DFT results

r²SCAN predicts that LaRh2IrGa4 in R-3m, #166 has a mean interband ε2 from 800 to 2500 nm of 25.

r²SCAN+rVV10 predicts that Sr2PdSb2 in C2/m, #12 has a mean interband ε2 from 800 to 2500 nm of 8.6.